DFT results

nickel scandium tin oxide (NiSc₂SnO₆) [R3, rhombohedral]; r2SCAN+U; sizes of spin moments (with spin-orbit coupling, Ni) 1.71 μB
actinium uranium hafnium oxide (AcUHfO₆) [P3̄1c, trigonal]; r2SCAN+U; sizes of spin moments (with spin-orbit coupling, U) 0.83 μB; net spin moment (with spin-orbit coupling) 0.94 μB per formula unit
FeIF3 [P21/c]; r2SCAN+U; sizes of spin moments (with spin-orbit coupling, Fe) 3.87 μB
Br₄Cl₂K₂Np [C2/m, monoclinic]; r2SCAN+U; sizes of spin moments (with spin-orbit coupling, Np) 2.75 μB; net spin moment (with spin-orbit coupling) 2.88 μB per formula unit
double perovskite Ca₂FeO₆W [P2₁/c, monoclinic]; r2SCAN+U; sizes of spin moments (with spin-orbit coupling, Fe) 3.44 μB
intermetallic VWCr₁₄ [Cmmm, orthorhombic]; DFT (r2SCAN); sizes of spin moments (with spin-orbit coupling, V) 1.66 μB; sizes of spin moments (with spin-orbit coupling, W) 0.78 μB; net spin moment (with spin-orbit coupling) 0.25 μB per formula unit
Al₂IrNi₂RhTi₂ [P4̄m2, tetragonal]; DFT (r2SCAN); sizes of spin moments (with spin-orbit coupling, Ni) 0.69 μB
manganese iridium telluride (MnIr₂Te₆) [C2/m, monoclinic]; DFT (r2SCAN); sizes of spin moments (with spin-orbit coupling, Mn) 3.71 μB; net spin moment (with spin-orbit coupling) 3.08 μB per formula unit
rubidium uranium fluoride (Rb₃UF₈) [I4/mmm, tetragonal]; r2SCAN+U; sizes of spin moments (with spin-orbit coupling, U) 0.80 μB; net spin moment (with spin-orbit coupling) 0.93 μB per formula unit
rubidium thallium titanium bromide (RbTl₂TiBr₆) [P1̄, triclinic]; r2SCAN+U+rVV10; sizes of spin moments (with spin-orbit coupling, Ti) 0.88 μB; net spin moment (with spin-orbit coupling) 1.00 μB per formula unit
Sc3Pu(BO3)4 [C2]; DFT (r2SCAN); sizes of spin moments (with spin-orbit coupling, Pu) 4.31 μB; net spin moment (with spin-orbit coupling) 4.85 μB per formula unit
thallium copper cadmium fluoride (Tl₃Cu₂CdF₉) [C2, monoclinic]; r2SCAN+U; sizes of spin moments (with spin-orbit coupling, Cu) 0.80 μB
Ca2AlWO6 [P21/c]; r2SCAN+U; sizes of spin moments (with spin-orbit coupling, W) 0.42 μB; net spin moment (with spin-orbit coupling) 0.97 μB per formula unit
intermetallic Ni₈Rh₂Sn [C2/m, monoclinic]; DFT (r2SCAN); sizes of spin moments (with spin-orbit coupling, Rh) 0.71 μB; net spin moment (with spin-orbit coupling) 6.00 μB per formula unit
Ra4CoRe2O12 [R-3m]; r2SCAN+U; sizes of spin moments (with spin-orbit coupling, Co) 2.67 μB; net spin moment (with spin-orbit coupling) 3.00 μB per formula unit
V2Pt9Zn [P4/mmm]; DFT (r2SCAN); sizes of spin moments (with spin-orbit coupling, V) 1.36 μB